First-principles data

1. O3Pb2Zn (P-3m1): PBEsol+D3(BJ) cell volume V (6 atoms) 84.70 Å³
2. Ca3WInAs5 (P1): r²SCAN cell volume V 2008 Å³, number of atoms in the cell 80, volume per atom 25.10 Å³
3. AgCo2Ta (P4/mmm): MACE-MPA-0 (machine-learned potential) cell volume V 54.63 Å³, number of formula units Z 1
4. demicheleite-(Cl) (BiClS) (Pnma): LDA cell volume V 288.7 Å³, number of formula units Z 4, volume per atom 24.06 Å³